Calculated properties

ZnSc3GaAl2O10 (Cm) by DFT-r2SCAN => volume of the conventional unit cell 1090 Å³, number of formula units Z 6
W2AlC (P63/mmc) by DFT-HSE06 => unit cell volume (Z = 2) 104.9 Å³, volume per atom 13.11 Å³
AlInCu (Ima2) by vdW-DF => cell volume V 228.6 Å³, number of formula units Z 4
MgBe2S3 (Cc) by DFT-HSE06 => cell volume (24 atoms) 401.5 Å³
IO2F (P212121) by r²SCAN+rVV10 => conventional cell volume (16 atoms) 227.0 Å³
Ga2AlSb3 (P3m1) by DFT-PBE => volume of the conventional unit cell 180.5 Å³, number of atoms in the cell 6, volume per atom 30.09 Å³
LiAuTaCl6 (R3) by rev-vdW-DF2 => unit-cell volume (hexagonal axes, Z = 3) 622.3 Å³
boron nitride (F-43m) by AM05 => unit cell volume 46.83 Å³, number of formula units Z 4